Computed values

According to HSE06, Ti₂IrPtNi₂Al₂ in P4̄m2 has a volume of the unit cell of 109.1 Å³ and a number of formula units Z of 1.
According to MEAM (force field), CoNiAl2 in P4/mmm has a volume of the unit cell of 47.26 Å³ and a number of formula units Z of 1.
According to r²SCAN, Ru₃Ni₂Al₅ in P2/m has a volume of the unit cell of 127.1 Å³ and a number of atoms in the cell of 10.
At the LDA level, In₃Al₃N₄P₂ in P3m1 shows a volume of the unit cell (12 atoms) of 188.4 Å³.
At the r2SCAN+D3(BJ)-ATM level, Mo₆CuAg in Pm3̄ shows a volume of the unit cell (Z = 1) of 120.9 Å³ and a volume per atom of 15.11 Å³.
At the r²SCAN level, Sc₃NbBe₄Si₄ in P3̄m1 shows a volume of the unit cell (Z = 1) of 172.9 Å³ and a volume per atom of 14.41 Å³.
At the PBEsol level, Co₂Ta₉S₆ in P6̄2m shows a volume of the unit cell of 295.8 Å³ and a number of formula units Z of 1.
At the r²SCAN level, BaAg₂GeSe₃S in Cm shows a volume of the unit cell of 417.4 Å³, a number of formula units Z of 2 and a volume per atom of 26.09 Å³.
At the r²SCAN level, W₃N in P6₃22 shows a volume of the unit cell of 106.3 Å³ and a number of atoms in the cell of 8.
At the r²SCAN level, InSc₃O₆ in Pm shows a volume of the unit cell (10 atoms) of 126.2 Å³ and a volume per atom of 12.62 Å³.
According to r²SCAN, CsNaCdO₂ in C2/m has a volume of the unit cell of 389.7 Å³, a number of formula units Z of 4 and a volume per atom of 19.48 Å³.
According to PBEsol, SrAu₅Zn in I4̄m2 has a volume of the unit cell of 270.0 Å³, a number of atoms in the cell of 14 and a volume per atom of 19.29 Å³.